First-principles data

trigonal SnGe2 (P-3m1, trigonal) by PET-MAD-S 1.6 (machine-learned potential) → cell volume (Z = 2) 163.1 Å³
orthorhombic HgGePAs (I2_12_12_1, orthorhombic) by r²SCAN → unit-cell volume (16 atoms) 381.5 Å³, volume per atom 23.85 Å³
monoclinic GeSi3O8 (C2, monoclinic) by PET-OMat-S+D3(BJ) (machine-learned potential) → unit cell volume 335.6 Å³, number of formula units Z 2
Zr2TaC3 (P-3m1) by GGA-PBEsol → unit cell volume (Z = 1) 72.31 Å³, volume per atom 12.05 Å³
hexagonal PbSi2C3 (P6_3mc, hexagonal) by r²SCAN → volume of the conventional unit cell 153.1 Å³, number of atoms in the cell 12
MgMnSeTe (Pm) by MACE-MPA-0 (machine-learned potential) → cell volume V 92.94 Å³, number of formula units Z 1, volume per atom 23.23 Å³
rhombohedral WSi3C4 (R3m, rhombohedral) by SevenNet-l3i5 (machine-learned potential) → unit cell volume (hexagonal axes) 267.8 Å³, number of formula units Z 3, volume per atom 11.16 Å³
trigonal CSi5 (P3m1, trigonal) by GFN1-xTB (tight binding) → cell volume V (6 atoms) 109.8 Å³
wurtzite AlSb by r²SCAN → cell volume 118.2 Å³, number of formula units Z 2
tetragonal LaOBiS2 by r2SCAN+rVV10 → unit cell volume (Z = 2) 227.1 Å³
Ag4SnBi (F-43m) by HSE06 → volume of the unit cell 514.4 Å³, number of atoms in the cell 24
tetragonal Ga3Al2N5 (I-4m2, tetragonal) by GGA-PBEsol → unit-cell volume 220.1 Å³, number of formula units Z 2
Ag2AuGeS4 (I-42m) by r²SCAN → volume of the conventional unit cell (16 atoms) 354.9 Å³, volume per atom 22.18 Å³
orthorhombic Mn2PN3 (Cmc2_1, orthorhombic) by r2SCAN+rVV10 → volume of the conventional unit cell (Z = 4) 261.1 Å³, volume per atom 10.88 Å³
monticellite (CaMgSiO4) (Pnma) by BEEF-vdW → unit-cell volume (Z = 4) 353.6 Å³, volume per atom 12.63 Å³
CrFeH (Pmma) by rVV10 → unit cell volume 48.14 Å³, number of atoms in the cell 6
Li3BO (R-3m) by r²SCAN → conventional cell volume (hexagonal axes) 535.2 Å³, number of atoms in the cell 60, volume per atom 8.920 Å³
omega-Zr by SevenNet-0 (machine-learned potential) → volume of the conventional unit cell 69.64 Å³, number of atoms in the cell 3
Sc2Ni2In (P4/mbm) by r²SCAN → cell volume 168.8 Å³, number of atoms in the cell 10
ThOs2Si (Cmcm) by r2SCAN+rVV10 → unit cell volume 302.7 Å³, number of atoms in the cell 16
rhombohedral ScGeSbTe4 (R3m, rhombohedral) by r2SCAN+rVV10 → unit-cell volume (hexagonal axes) 632.1 Å³, number of formula units Z 3
tetragonal CsAlF4 (P4/mmm, tetragonal) by HSE06 → unit-cell volume 91.61 Å³, number of atoms in the cell 6, volume per atom 15.27 Å³
orthorhombic BiSeI (Pnma, orthorhombic) by HSE06+D3 → unit cell volume 366.0 Å³, number of atoms in the cell 12
monoclinic GeS2 (P2_1/c, monoclinic) by LDA → unit cell volume 267.1 Å³, number of formula units Z 4, volume per atom 22.25 Å³